First-principles data

| Formula | Symmetry | Theory | Result |
|---|---|---|---|
| NbZrTiN3 | Fmm2 | PET-MAD-S 1.6 (machine-learned potential) | unit-cell volume 263.0 Å³; number of atoms in the cell 24; volume per atom 10.96 Å³ |
| K2LaBiSe4 | P2/m, No. 10 | r2SCAN+rVV10 | unit-cell volume 247.3 Å³; number of atoms in the cell 8 |
| Ti3LiAl2 | Cmmm | LDA | unit-cell volume 182.7 Å³; number of atoms in the cell 12 |
| inverse perovskite Ba3GeO | Pnma, No. 62 | r2SCAN | unit-cell volume (Z = 4) 621.0 Å³ |
| Cd2ZnS2Te | Imm2, No. 44 | PBEsol | unit-cell volume (12 atoms) 307.6 Å³; volume per atom 25.64 Å³ |
| Pd3B | Pnma | r2SCAN | unit-cell volume 203.4 Å³; number of formula units Z 4 |
| SrMg2Sb2O8 | R-3 | PBEsol | unit-cell volume (hexagonal axes) 516.0 Å³; number of formula units Z 3 |
| ordered InP0.2As0.8 | R3m, No. 160 | PET-MAD-S 1.6 (machine-learned potential) | unit-cell volume (hexagonal axes, 30 atoms) 835.7 Å³; volume per atom 27.86 Å³ |
| Pb2NbTiO6 | P4/mmm, No. 123 | LDA | unit-cell volume 123.6 Å³; number of formula units Z 1 |
| Rb3Pb2CeSe6 | C2/m, No. 12 | r2SCAN+rVV10 | unit-cell volume (24 atoms) 770.4 Å³ |
| ZrInAl2 | I4/mmm | r2SCAN | unit-cell volume 154.2 Å³; number of atoms in the cell 8; volume per atom 19.28 Å³ |
| Be3ScO3F3 | R3 | r2SCAN | unit-cell volume (hexagonal axes, 30 atoms) 279.3 Å³ |
| Sm2Fe15Al2N3 | R-3m, No. 166 | r2SCAN | unit-cell volume (hexagonal axes) 840.8 Å³; number of atoms in the cell 66; volume per atom 12.74 Å³ |
| Sn5S2Se2Te | R3m | r2SCAN | unit-cell volume (hexagonal axes) 828.4 Å³; number of formula units Z 3 |
| AlAsO4 | F-43m, No. 216 | r2SCAN | unit-cell volume 476.5 Å³; number of formula units Z 4 |
| YCo2AsN | Cmcm, No. 63 | r2SCAN | unit-cell volume 266.2 Å³; number of formula units Z 4 |
| Ba2WO3F4 | Cc | PET-OMAD-S (machine-learned potential) | unit-cell volume (Z = 4) 622.4 Å³; volume per atom 15.56 Å³ |
| Cu3RuO5 | P-1, No. 2 | r2SCAN | unit-cell volume (18 atoms) 208.4 Å³ |
| BiMoS3 | P21/c | r2SCAN+rVV10 | unit-cell volume (40 atoms) 812.0 Å³ |
| MgCd3Ir4Rh4Al4 | P-43m | r2SCAN | unit-cell volume 235.2 Å³; number of atoms in the cell 16 |
| ordered AlP0.5As0.5 | Pmn21, No. 31 | PBEsol | unit-cell volume 173.2 Å³; number of atoms in the cell 8 |
| CsYS2 | R-3m, No. 166 | LAK | unit-cell volume (hexagonal axes) 358.1 Å³; number of atoms in the cell 12 |
| TiCu2Ni2 | I4/mmm, No. 139 | r2SCAN+rVV10 | unit-cell volume (10 atoms) 119.2 Å³ |
| Hg3Zn3Se2S2Te2 | Cm, No. 8 | PBEsol | unit-cell volume (Z = 2) 629.5 Å³; volume per atom 26.23 Å³ |